DFT results

* TaPdB (Cmcm): r²SCAN resistivity times mean free path along worst axis 30.8 ×10⁻¹⁶ Ω m²
* Hf8C4N (R-3m): r²SCAN resistivity times mean free path along worst axis 48.5 ×10⁻¹⁶ Ω m²
* Nb5W4Fe (P4/mmm): r²SCAN resistivity times mean free path along worst axis 19.3 ×10⁻¹⁶ Ω m²
* Ca2RhGa12 (P4/mmm): r²SCAN resistivity times mean free path along worst axis 58.8 ×10⁻¹⁶ Ω m²
* SrAgIn3 (I4mm): r²SCAN resistivity times mean free path along worst axis 17.0 ×10⁻¹⁶ Ω m²
* Mg6GaBi (Amm2): r²SCAN resistivity times mean free path along worst axis 17.6 ×10⁻¹⁶ Ω m²
* Hf3Ti3Al2 (Pmmm): r²SCAN resistivity times mean free path along worst axis 21.4 ×10⁻¹⁶ Ω m²
* TiNi5Al4 (P4/mmm): r²SCAN resistivity times mean free path along worst axis 11.3 ×10⁻¹⁶ Ω m²
* Nb3Te4 (P63/m): r2SCAN+rVV10 resistivity times mean free path along worst axis 352 ×10⁻¹⁶ Ω m²
* Sc3Ru3SiP2 (P-62m): r²SCAN resistivity times mean free path along worst axis 126 ×10⁻¹⁶ Ω m²
* Ti4MnFe (P4/mmm): r²SCAN resistivity times mean free path along worst axis 34.7 ×10⁻¹⁶ Ω m², spin polarisation of current 32 %
* Zr5Bi (Cmmm): r²SCAN resistivity times mean free path along worst axis 21.6 ×10⁻¹⁶ Ω m², spin polarisation of current -1 %
* Ca2Ag3Al (Fmmm): r²SCAN resistivity times mean free path along worst axis 15.8 ×10⁻¹⁶ Ω m²
* YMgPt2Ge2 (P-3m1): r²SCAN resistivity times mean free path along worst axis 19.3 ×10⁻¹⁶ Ω m²
* Sr3Rh3P2 (Pnma): r²SCAN resistivity times mean free path along worst axis 61.8 ×10⁻¹⁶ Ω m²
* Ba2Zn4GaSi3 (P-4m2): r²SCAN resistivity times mean free path along worst axis 92.0 ×10⁻¹⁶ Ω m²
* LaPdAuSn (P63mc): r²SCAN resistivity times mean free path along worst axis 17.1 ×10⁻¹⁶ Ω m²
* MnNiP6 (C2/m): r²SCAN resistivity times mean free path along worst axis 65.9 ×10⁻¹⁶ Ω m², spin polarisation of current -68 %
* ordered YSb0.5P0.5 (R-3m): r2SCAN+rVV10 resistivity times mean free path along worst axis 66.1 ×10⁻¹⁶ Ω m²
* La5NiPb3 (P63/mcm): r²SCAN resistivity times mean free path along worst axis 65.1 ×10⁻¹⁶ Ω m², spin polarisation of current 44 %
* Rh3B (Imm2): r²SCAN resistivity times mean free path along worst axis 10.4 ×10⁻¹⁶ Ω m², spin polarisation of current 1 %
* Y3Pd2Ag2 (Cmmm): r²SCAN resistivity times mean free path along worst axis 19.1 ×10⁻¹⁶ Ω m²
* ordered Hf0.2Ti0.8Ir (P4/mmm): r²SCAN resistivity times mean free path along worst axis 10.8 ×10⁻¹⁶ Ω m²
* Ti3Pd2Pt (P4/mmm): r²SCAN resistivity times mean free path along worst axis 9.99 ×10⁻¹⁶ Ω m²